intermetallic Pd3PtAu12 [P4/mmm, tetragonal] / r²SCAN / ρλ figure of merit along the worst transport axis: 10.7 ×10⁻¹⁶ Ω m²
BaPd4P2 [P42/mnm] / r²SCAN / ρλ figure of merit along the worst transport axis: 17.4 ×10⁻¹⁶ Ω m²
Ni2ZrTe3 [P21/m] / r2SCAN+rVV10 / ρλ figure of merit along the worst transport axis: 89.1 ×10⁻¹⁶ Ω m² / current spin polarization: 10 %
La2Pt6BSb [Cm] / r²SCAN / ρλ figure of merit along the worst transport axis: 30.0 ×10⁻¹⁶ Ω m²
Eu2SnS4 [Pbam] / r2SCAN+rVV10 / ρλ figure of merit along the worst transport axis: 163 ×10⁻¹⁶ Ω m²
intermetallic Ca2CuZn7 [P-4m2, tetragonal] / r²SCAN / ρλ figure of merit along the worst transport axis: 14.3 ×10⁻¹⁶ Ω m²
YReB4 [Pbam] / r²SCAN / ρλ figure of merit along the worst transport axis: 45.8 ×10⁻¹⁶ Ω m²
CoGaAsO [P4/nmm, tetragonal] / r²SCAN / ρλ figure of merit along the worst transport axis: 76.7 ×10⁻¹⁶ Ω m²
intermetallic CaAu2Ga [Pnma, orthorhombic] / r²SCAN / ρλ figure of merit along the worst transport axis: 44.2 ×10⁻¹⁶ Ω m²
Ba8Rh2Ag [C2/m] / r²SCAN / ρλ figure of merit along the worst transport axis: 82.0 ×10⁻¹⁶ Ω m² / current spin polarization: -6 %
intermetallic ScIr2Zn [P4/mmm, tetragonal] / r²SCAN / ρλ figure of merit along the worst transport axis: 13.6 ×10⁻¹⁶ Ω m²
intermetallic MgPd6Ga5 [Cmmm, orthorhombic] / r²SCAN / ρλ figure of merit along the worst transport axis: 10.5 ×10⁻¹⁶ Ω m²
intermetallic Ca8Zn2Ga [C2/m, monoclinic] / r²SCAN / ρλ figure of merit along the worst transport axis: 46.7 ×10⁻¹⁶ Ω m² / current spin polarization: -85 %
Y4Bi2Sb (yttrium bismuth antimonide) [I-42d, tetragonal] / r2SCAN+rVV10 / ρλ figure of merit along the worst transport axis: 84.8 ×10⁻¹⁶ Ω m² / current spin polarization: 44 %
Ba4NS [C2/m, monoclinic] / r2SCAN+rVV10 / ρλ figure of merit along the worst transport axis: 119 ×10⁻¹⁶ Ω m² / current spin polarization: 17 %
intermetallic Ba4InSn [C2/c, monoclinic] / r²SCAN / ρλ figure of merit along the worst transport axis: 193 ×10⁻¹⁶ Ω m²
intermetallic CaAgZn5 [Pnma, orthorhombic] / r²SCAN / ρλ figure of merit along the worst transport axis: 33.5 ×10⁻¹⁶ Ω m²
NiAlSi (nickel aluminum silicide) [Pnma, orthorhombic] / r²SCAN / ρλ figure of merit along the worst transport axis: 13.3 ×10⁻¹⁶ Ω m²
intermetallic MgTi6Pd12 [R-3, rhombohedral] / r²SCAN / ρλ figure of merit along the worst transport axis: 38.3 ×10⁻¹⁶ Ω m²
Mo2CrB2 [Immm] / r²SCAN / ρλ figure of merit along the worst transport axis: 11.6 ×10⁻¹⁶ Ω m² / current spin polarization: -3 %
RbNaN4 (rubidium sodium nitride) [I4_1/amd, tetragonal] / r²SCAN / ρλ figure of merit along the worst transport axis: 100 ×10⁻¹⁶ Ω m² / current spin polarization: 4 %
CeAm2O4 (cerium americium oxide) [Pbam, orthorhombic] / r2SCAN+U / ρλ figure of merit along the worst transport axis: 77.6 ×10⁻¹⁶ Ω m² / current spin polarization: 100 %
intermetallic Cr2Zn2Al7 [C2/m, monoclinic] / r²SCAN / ρλ figure of merit along the worst transport axis: 32.9 ×10⁻¹⁶ Ω m²
Sc2FePt3Si4 (scandium iron platinum silicide) [P-4m2, tetragonal] / r²SCAN / ρλ figure of merit along the worst transport axis: 41.5 ×10⁻¹⁶ Ω m²